DFT results

compound	space group	method	remark	result
lithium titanium chloride (Li2TiCl6)	P-31m	r²SCAN+rVV10	-	cell volume V (Z = 1) 189.2 Å³
lead platinum tin oxide (PbPtSnO6)	P42nm	r²SCAN+rVV10	-	cell volume V 220.0 Å³; number of formula units Z 2
gallium indium nitride (GaInN2)	P3m1	SCAN	-	cell volume V 53.74 Å³; number of formula units Z 1
lithium molybdenum oxide (LiMoO3)	R-3c	DFT-PBEsol	-	cell volume V (hexagonal axes) 308.2 Å³; number of atoms in the cell 30; volume per atom 10.27 Å³
palladium zinc silicide (Pd4Zn3Si)	I4/mmm	DFT-r2SCAN	-	cell volume V (16 atoms) 221.6 Å³
MnHgPI	P3m1	PET-OMat-S (machine-learned potential)	-	cell volume V 105.0 Å³; number of atoms in the cell 4; volume per atom 26.24 Å³
anti-ThCr2Si2-type Ce2BiO2	I4/mmm	MACE-MPA-0 (machine-learned potential)	-	cell volume V (Z = 2) 212.3 Å³
IrZn4	I4/m	DFT-r2SCAN	-	cell volume V (Z = 2) 137.5 Å³
indium tungsten nitride (InWN2)	P-6m2	rev-vdW-DF2	-	cell volume V 52.04 Å³; number of atoms in the cell 4
zinc tungsten oxide (ZnWO4)	I41/a	DFT-PBEsol	doubtful: it relaxed to a cell whose proportions differ from the given one's by over 8%	cell volume V (24 atoms) 262.2 Å³; volume per atom 10.92 Å³
LiMoAsS	P63mc	r²SCAN+rVV10	-	cell volume V (8 atoms) 127.9 Å³; volume per atom 15.99 Å³
sodium lithium mercury chloride (NaLiHg2Cl6)	R-3	r²SCAN+rVV10	-	cell volume V (hexagonal axes, 30 atoms) 699.9 Å³